First-principles data

When C32H36Al2Cl2CrN2S2 (P-1) is calculated with r²SCAN+rVV10, the electric field gradient Vzz at N is -6.76 ×10²¹ V/m², the electric field gradient asymmetry η at the nitrogen nucleus is 0.91, the absolute value of eQV_zz/h at the nitrogen nucleus is 3.34 MHz, the N NQR frequency ν_NQR (highest line) is 3.27 MHz, the electric field gradient Vzz at Cr is -4.92 ×10²¹ V/m² and the electric field gradient asymmetry η at the chromium nucleus is 0.98.

When Sc6MgNi5 (Cmmm) is calculated with r²SCAN, the electric field gradient Vzz at Mg is 0.24 ×10²¹ V/m², the electric field gradient asymmetry η at the magnesium nucleus is 0.06, the absolute value of eQV_zz/h at the magnesium nucleus is 1.16 MHz and the Mg NQR frequency ν_NQR (highest line) is 0.349 MHz.

When Y7Ni3 (P63mc) is calculated with r²SCAN, the electric field gradient Vzz at Ni is 6.48 ×10²¹ V/m², the electric field gradient asymmetry η at the nickel nucleus is 0.16, the absolute value of eQV_zz/h at the nickel nucleus is 25.4 MHz and the Ni NQR frequency ν_NQR (highest line) is 12.8 MHz.

We ran r²SCAN+U on BiCuNiO4 (Imma) and found that its electric field gradient Vzz at Bi is -31.4 ×10²¹ V/m², its electric field gradient asymmetry η at the bismuth nucleus is 0.76, its absolute value of eQV_zz/h at the bismuth nucleus is 320 MHz, its Bi NQR frequency ν_NQR (highest line) is 50.8 MHz, its electric field gradient Vzz at Cu is 1.18 ×10²¹ V/m² and its electric field gradient asymmetry η at the copper nucleus is 0.75.